{"compound": "TiZn2/Si(001) interface", "method": "r2SCAN meta-GGA", "interface energy [J/m²]": 0.70}
{"compound": "V3Sn on InGaAs2(001)", "method": "r2SCAN meta-GGA", "interface energy [J/m²]": 0.25}
{"compound": "ScAs/GaN(0001) interface", "method": "r2SCAN meta-GGA", "interface energy [J/m²]": 0.02}
{"compound": "CrB on SiGe(110)", "method": "r2SCAN meta-GGA", "interface energy [J/m²]": 1.76}